| Compound | Space group | Theory | Result |
|---|---|---|---|
| HfTa2C3 | No. 63 | DFT-PBEsol | cell volume V 271.7 Å³; number of atoms in the cell 24 |
| MgCdZn2Te4 | No. 119 | DFT-r2SCAN | volume of the conventional unit cell (16 atoms) 408.8 Å³ |